First-principles data

Compound  Symmetry  Case  Functional  Remark  Result
CuZnGaSe3  Cm  Al on Zn's site  DD-RSH-CAM  -  ε(0/+) − E_v 1.71 eV; E_c − ε(0/+) 0.01 eV
pre-perovskite lead titanium oxide  -  O_i center  r2SCAN with HSE06 band edges  further charges may be stable  ε(2-/0) − E_v 1.78 eV; E_c − ε(2-/0) 1.74 eV
hafnium dioxide (HfO2)  Pca2_1, orthorhombic  Ta_Hf center  DFT-r2SCAN  -  ε(0/+) − E_v 3.96 eV; ε(-/0) − E_v 4.31 eV
strontium hexafluorozirconate (SrZrF6)  Cmme, orthorhombic  O_F center, on the 8m position with fractional coordinates 0, 0.08, 0.15  r2SCAN with HSE06 band edges  -  ε(2+/3+) − E_v 1.00 eV; E_c − ε(2+/3+) 7.72 eV; ε(+/2+) − E_v 1.54 eV; E_c − ε(+/2+) 7.18 eV; ε(0/+) − E_v 1.96 eV; E_c − ε(0/+) 6.76 eV
In2Te3  I41md  Te vacancy  DD-RSH-CAM  further charges may be stable  ε(0/2+) − E_v 0.57 eV; E_c − ε(0/2+) 1.73 eV; ε(2-/0) − E_v 1.64 eV; E_c − ε(2-/0) 0.67 eV
B4 zinc monoxide  -  V_O-V_O  PBE0  -  ε(0/2+) − E_v 2.16 eV
SrCuSbOSe2  P2_1/m, monoclinic  Mg_Cu center  DFT-HSE06  -  ε(-/+) − E_v 1.45 eV; E_c − ε(-/+) 0.41 eV
trisodium trithioarsenite (Na3AsS3)  P2_13, cubic  Gd_Na center, Wyck. 4a, frac. coords. 0.82 0.82 0.82  DFT-HSE06  4f levels left out  ε(0/2+) − E_v 1.90 eV; E_c − ε(0/2+) 1.53 eV
Mg3Te2Se  Cc, monoclinic  I_Te center, Wyck. 4a, frac. coords. 0.39 0.25 0.64  DFT-HSE06  -  ε(0/+) − E_v 3.15 eV; E_c − ε(0/+) 0.06 eV
YCuTe2  P3m1  Zr on Y's site  r2SCAN+rVV10 with HSE06 band edges  -  ε(0/+) − E_v 0.68 eV; E_c − ε(0/+) 0.44 eV
indium tribromide (InBr3)  R-3, rhombohedral  V_Br center  DD-RSH-CAM  further charges may be stable  ε(-/+) − E_v 3.69 eV; E_c − ε(-/+) 1.40 eV
GST-124 (GeSb2Te4)  R3m, rhombohedral  Ge_Sb center, Wyck. 3a, frac. coords. 0 0 0.24  DFT-HSE06  -  ε(-/0) − E_v 0.00 eV; E_c − ε(-/0) 0.40 eV
zircon (ZrSiO4)  -  Si_Zr center  r2SCAN with HSE06 band edges  -  ε(0/+) − E_v 1.10 eV; E_c − ε(0/+) 5.35 eV; ε(-/0) − E_v 5.05 eV; E_c − ε(-/0) 1.40 eV; ε(2-/-) − E_v 5.44 eV; E_c − ε(2-/-) 1.01 eV
Na2Ta4O11  R-3c  interstitial H  r2SCAN with HSE06 band edges  -  ε(-/+) − E_v 4.11 eV; E_c − ε(-/+) 0.90 eV
a-La18.18Hf18.18O63.64  -  Zr_Hf center, arithmetic mean over sites  DFT-HSE06  this method failed its lab check; a learned potential made the glass  ε(-/0) − E_v 4.83 eV; E_c − ε(-/0) 0.50 eV
orthorhombic Ca2Si  Pnma  interstitial Li  r2SCAN with HSE06 band edges  -  ε(0/+) − E_v 0.70 eV; E_c − ε(0/+) 0.01 eV